DFT results

## BaCa2I4Br2 in C2
DFT-PBEsol results
unit cell volume (18 atoms): 736.8 Å³

## Ga₂Al₅P₄Sb₃ in R3m
DFT (LDA) results
unit cell volume (hexagonal axes): 977.9 Å³
number of atoms in the cell: 42

## Ag₃Ru₂Sb(SO₄)₆ in P1
r²SCAN+U results
unit cell volume: 475.2 Å³
number of formula units Z: 1
volume per atom: 13.20 Å³

## LaScCu₂O₄ in P3̄m1
GAM results
unit cell volume: 130.2 Å³
number of formula units Z: 1
volume per atom: 16.27 Å³

## KSbSe₂ in C2/c
r²SCAN+rVV10 results
unit cell volume (Z = 4): 514.2 Å³

## KRu₄O₈ in I4/m
DFT-r2SCAN results
unit cell volume: 307.6 Å³
number of formula units Z: 2
volume per atom: 11.83 Å³

## LaZn3 in Pmmn
HSE12s results
unit cell volume: 173.9 Å³
number of atoms in the cell: 8

## BaCa2PAs in P4mm
PET-OMat-S+D3(BJ) (machine-learned potential) results
unit cell volume (Z = 1): 176.7 Å³
volume per atom: 35.33 Å³

## RbCeIn2Br6 in R3
r²SCAN+U results
unit cell volume (hexagonal axes): 1234 Å³
number of atoms in the cell: 30
volume per atom: 41.12 Å³

## CsCl-type ScPt
DFT-r2SCAN results
unit cell volume (Z = 1): 35.62 Å³

## K₂H₂I₃Br in P3m1
DFT-PBEsol results
unit cell volume (Z = 1): 340.3 Å³

## Ba₃ZnB₅O₁₀(PO₄) in Pmn2₁
DFT-r2SCAN results
unit cell volume (48 atoms): 603.8 Å³